Calculated properties

With r²SCAN, we obtain for Ca2Cu3AlGe4 [P-4m2] a cell volume V (10 atoms) of 176.7 Å³.

With SevenNet-0+D3(BJ) (machine-learned potential), we obtain for As2S3 [P21/c] a cell volume V of 424.1 Å³ and a number of atoms in the cell of 20.

Calculations on Fe3B2 [P4/mbm] with PET-OMat-S (machine-learned potential) yield a cell volume V of 86.58 Å³ and a number of atoms in the cell of 10.

Calculations on V2W [P63/mmc] with r²SCAN yield a cell volume V (Z = 4) of 169.1 Å³.

With r2SCAN+rVV10, we obtain for Hf2Ir2GeSe [P-4m2] a cell volume V (Z = 1) of 113.7 Å³.

With r²SCAN, we obtain for NaAgC2N2 [R-3m] a cell volume V (hexagonal axes, Z = 3) of 306.9 Å³ and a volume per atom of 17.05 Å³.

Calculations on YIr2GaSi [P4/nmm] with r2SCAN+SOC yield a cell volume V (Z = 2) of 170.8 Å³.

With PBE0, we obtain for MgGeO3 ilmenite a cell volume V (hexagonal axes) of 290.1 Å³ and a number of atoms in the cell of 30.

With r2SCAN+U, we obtain for α-Sr2VO4 [I4/mmm] a cell volume V of 186.9 Å³ and a number of atoms in the cell of 14.

Calculations on Sr3CoPdO5 [C2/c] with r2SCAN+U yield a cell volume V of 577.2 Å³ and a number of atoms in the cell of 40.

With vdW-DF-C09, we obtain for Cd4HgTe5 [Cm] a cell volume V of 678.1 Å³, a number of formula units Z of 2 and a volume per atom of 33.90 Å³.

With r²SCAN, we obtain for MnNi4Al3 [R-3m] a cell volume V (hexagonal axes, 24 atoms) of 284.4 Å³.

With HSE, we obtain for TiNiAl5 [P4/mmm] a cell volume V (7 atoms) of 106.4 Å³.

With GGA-PBEsol, we obtain for KYNb2O6 [I-42m] a cell volume V (20 atoms) of 245.9 Å³ and a volume per atom of 12.30 Å³.

Calculations on MoTe2O7 [P21/c] with r²SCAN yield a cell volume V of 600.0 Å³, a number of atoms in the cell of 40 and a volume per atom of 15.00 Å³.

With r2SCAN+rVV10, we obtain for NbNi2Te2Se [P21/m] a cell volume V of 258.0 Å³ and a number of formula units Z of 2.